Calculated properties

Crystal, Symmetry, System, Functional, Result
Al₃CuPt₄Ca₂, #115, -, r²SCAN, electric field gradient (EFG) Vzz at calcium nuclei 1.70 ×10²¹ V/m²; EFG asymmetry parameter η at the Ca site 0.33; magnitude of the Ca quadrupole coupling constant 1.68 MHz; highest zero-field quadrupole resonance frequency of the Ca nuclei 0.356 MHz; electric field gradient (EFG) Vzz at copper nuclei -0.17 ×10²¹ V/m²; EFG asymmetry parameter η at the Cu site 0.00
ZnGdAsO, #129, "(101) surface, As-terminated, with ZnO beneath, from the bulk band edges", r²SCAN, surface electron affinity (EA) 3.5 eV
BiLiCs₂, #63, -, HSE, calculated minimum direct energy gap 1.14 eV; calculated band gap with SOC 0.75 eV; calculated Eg^dir (with SOC) 0.86 eV
PdWNb₂, #65, -, r²SCAN, bulk modulus B 221 GPa
MoF₃, #221, -, r²SCAN+U, average Bader volume per Mo atom 12.9 Å3; average Bader volume per F atom 15.9 Å3
LaScMg2, P4/mmm, -, r²SCAN, average partial charge on lanthanum by Bader partitioning 0.58 e; average partial charge on scandium by Bader partitioning 0.80 e; average partial charge on magnesium by Bader partitioning -0.69 e
Hf₃₂BC₃₂, #215, treated as non-magnetic, r²SCAN, volume per atom 12 A^3/atom
VO, #59, -, HSEsol, calculated band gap 3.1 eV
Pt₂PdMgO₆, #65, at T = 300 K, r²SCAN, cubic anharmonic force as a percentage of the harmonic force at classical thermal displacements 12; % of heat-carrying phonon scattering from 4ph processes 8; wave-like tunneling share of κL in percent 1
Pt₄NbSe₈Te₂, #156, +0.8% (0001) biaxial strain, rVV10, N(E) within ~0.4 eV of EF 0.401 states/eV per atom; strain-induced change in total energy 1.295 meV/atom; mean in-plane stress (negative in compression) 1.023 GPa
Al₂Zn₃Ag₈, #12, -, r²SCAN, width of the hyperbolic region 0.00 eV; average interband dielectric loss factor ε″ over the 800–2500 nm band 51
scheelite-type NdAsO₄, -, -, r²SCAN, "m* of holes parallel to the (001) plane 4.5 m_0; m*h,∥c 6.6 m_0"
YGdPI₂, #156, -, r²SCAN+rVV10, calculated band gap 0.0 eV
In4NPAs2, Amm2, -, HSE, calculated band gap 0.0 eV
YLiOSe, #129, -, HSE, volume per atom 17 A^3/atom
RbK2RuO4, I-4, -, r²SCAN, volume per atom 20 A^3/atom
C₅H₁₄AsNO₄, #4, -, r²SCAN+rVV10 shifted to the HSE06 gap, "direct absorption edge (α = 1 μm⁻¹) 6.88 eV; calculated onset–gap separation (E_onset − E_gap) 0.24 eV; direct absorption edge (α = 10 μm⁻¹) 7.52 eV; α at 589 nm (direct transitions only) 0.00 per μm; ideal solar cell efficiency η (thickness L = 0.5 μm, direct absorption) 0.0 %"
RhCu7, Fm-3m, -, r²SCAN, CIE L* 87; colour parameter a* -2; b* value 5; chroma in the CIE L*a*b* colour space 5
BiPdSr, #187, -, r²SCAN+rVV10, electronic density of states at the Fermi level N(EF) 0.45 per eV per atom
AlAsO4, Cmmm, at 600 K, r²SCAN, cubic anharmonic force as a percentage of the harmonic force at classical thermal displacements 14; % of heat-carrying phonon scattering from 4ph processes 7; wave-like tunneling share of κL in percent 3
Ca2TiSnO6, Fm-3m, on the lattice of Pb2TiSnO6, r²SCAN+rVV10, harmonic average of the effective mass of holes over crystal directions 1.151 m_0
Fe₂YS₆, #162, -, WC, N(E) within ~0.2 eV of EF 0.573 states/eV per atom; maximum local spin moment 0.000 Bohr magnetons
In₃MnNa₃O₈, #166, -, r²SCAN+U, NN Mn–O separation 1.95 Å; NN In–O separation 2.16 Å; NN Na–O separation 2.40 Å
CoTa₄P, #97, -, r²SCAN, bulk resistivity times mean free path along the axis where the product is largest 52.2 ×10⁻¹⁶ Ω m²